Sr5CaO6 (No. 12) by r²SCAN → highest mode slope 5.2 cm-1/GPa, highest mode Gruneisen parameter 1.13, least Gruneisen parameter of modes from 50 cm-1 1.02, bulk modulus 96 GPa